Calculated properties

Ir5Rh3 in P4/mmm was studied in GGA-PBEsol, where its unit-cell volume (8 atoms) equals 110.7 Å³.

MnFe2Ni in P3m1 was studied in r2SCAN+rVV10, where its unit-cell volume equals 48.76 Å³ and its number of atoms in the cell equals 4.

SrCuAs in P-6m2 was studied in MS-B86bl, where its unit-cell volume (Z = 1) equals 68.80 Å³.

Within r²SCAN, VCu3Zn2 in P4/mmm is found to have a unit-cell volume (Z = 1) of 75.30 Å³.

Within BEEF-vdW, lanthanum tritelluride in Cmcm is found to have a unit-cell volume (Z = 4) of 541.4 Å³ and a volume per atom of 33.84 Å³.

Within r2SCANh, B13C3N12 in P-3m1 is found to have a unit-cell volume of 527.5 Å³ and a number of atoms in the cell of 56.

beta-tin-type indium antimonide was studied in PET-OMAD-S (machine-learned potential), where its unit-cell volume equals 106.8 Å³ and its number of atoms in the cell equals 4.

Within GGA-PBEsol, WRu4Al3 in P4/mmm is found to have a unit-cell volume (8 atoms) of 108.4 Å³.